| Compound | Symmetry | Case | Functional | Remark | Result |
|---|---|---|---|---|---|
| HfTi2Nb | P4/mmm | - | r2SCAN | - | density of states at the Fermi energy including spin-orbit interaction 0.93 per eV per atom; E_coh with spin-orbit coupling 5.39 eV atom⁻¹ |
| Ni5Pt2V | Pbam | - | r2SCAN | - | V-projected spin moment magnitude from a calculation with spin-orbit coupling 0.65 μB; Pt-projected spin moment magnitude from a calculation with spin-orbit coupling 0.16 μB; net spin magnetic moment including spin–orbit interaction 2.20 μB per formula unit |
| CdMn4Se4Te | Cm | - | HISS | not the ground state | magnetic moment per atom 2.0 μ_B/atom |
| CrO7V2 | Pa-3 | - | r2SCAN+U | - | magnetic moment per atom 0.2 μ_B/atom |
| low-temperature monoclinic barium bismuth oxide | P21/c | n-type conduction | HSE06 + spin-orbit coupling | - | highest power factor normalised by the relaxation time at 300 K with a Seebeck coefficient of magnitude no less than 100 microvolts per K 4.3 ×10¹⁰ W/(m K² s); highest power factor normalised by the relaxation time at 600 K with a Seebeck coefficient of magnitude no less than 100 microvolts per K 20 ×10¹⁰ W/(m K² s) |
| GeSe (germanium monoselenide) | R-3m | - | r2SCAN + spin-orbit coupling | The undoped crystal's own electrons and holes change the coefficient by 10 μV/K or more up to 10¹⁹ per cm³ at 300 K, up to 10²⁰ at 600 K and up to 10²⁰ at 900 K, and the second set's often at heavier doping and lower temperature too. Those values, of which some even have their sign reversed, hang on the gap, and on giving electrons and holes the same relaxation time. r2SCAN usually makes a gap too narrow. HSE06 gives these bands a gap of 0.23 eV | undoped thermopower S at 300 K with relaxation time inversely proportional to the DOS -10 uV/K; undoped thermopower S at 600 K with relaxation time inversely proportional to the DOS 21 uV/K; undoped thermopower S at 900 K with relaxation time inversely proportional to the DOS 36 uV/K |
| C13H13NOS | P21 | - | r2SCAN+rVV10 | - | ΔEf -0.1 eV atom⁻¹ |
| Co2PtRh | P4/mmm | - | r2SCAN | - | volume 13 A^3/atom |
| Ga3SbV12 | Pmmm | - | r2SCAN | - | electric field gradient Vzz at Sb 2.74 ×10²¹ V/m²; asymmetry parameter of the electric field gradient at Sb 0.23; absolute value of the nuclear quadrupole coupling constant of antimony 36.0 MHz; highest pure quadrupole resonance frequency of antimony 10.7 MHz |
| ScRe2/GaN(000-1) | - | - | r2SCAN | - | interfacial energy per unit area (γ_int) 0.20 J m-2 |
| BaPt5Si2 | Immm | - | r2SCAN | - | electric field gradient Vzz at Ba -3.02 ×10²¹ V/m²; asymmetry parameter of the electric field gradient at Ba 0.22; absolute value of the nuclear quadrupole coupling constant of barium 17.2 MHz; highest pure quadrupole resonance frequency of barium 8.69 MHz; electric field gradient Vzz at Si 3.01 ×10²¹ V/m²; asymmetry parameter of the electric field gradient at Si 0.25 |
| CuGa2Te4 | P-42m | point defect Sb(Te), substitution level 1/16 | HISS | - | average DOS within approximately ±0.4 eV of the Fermi level 0.301 states/eV per atom |
| β-dipotassium ditelluride | - | holes in the valence band | r2SCAN + spin-orbit coupling | The undoped crystal's own electrons and holes change the coefficient by 10 μV/K or more up to 10¹⁹ per cm³ at 900 K, and the second set's often at heavier doping and lower temperature too. Those values hang on the gap, and on giving electrons and holes the same relaxation time. r2SCAN usually makes a gap too narrow. HSE06 gives these bands a gap of 1.19 eV | thermopower at 900 K for a doping level of 1e+19 cm⁻³ 395 uV/K; thermopower at 900 K for a doping level of 1e+20 cm⁻³ 222 uV/K; thermopower at 900 K for a doping level of 1e+21 cm⁻³ 85 uV/K |
| PdSbSr | I41md | point defect La(Sr), substitution level 1/10 | HSE06 | - | average DOS within approximately ±0.4 eV of the Fermi level 0.347 states/eV per atom |
| Zr4GaC3 | P63/mmc | (0001) surface, ending in Ga over Zr and, on the other side, ending in Zr over C | r2SCAN | - | avg. surface energy γs 2.06 J m-2; tensile surface stress averaged over both faces and all in-plane directions 1.7 N/m |
| Al2MgN4Si | Pmn21 | - | r2SCAN | - | ΔEf -1.5 eV atom⁻¹ |